First-principles data

Task: estimate the r2SCAN+rVV10 result for CuYSrTe3 [P21/m, no. 11].
Answer: elastic constant (C44) 19.5 GPa, elastic constant (C55) 19.2 GPa, elastic constant (C66) 35.9 GPa, elastic constant (C15) -1.9 GPa, elastic constant (C25) -2.4 GPa and elastic constant (C35) 1.7 GPa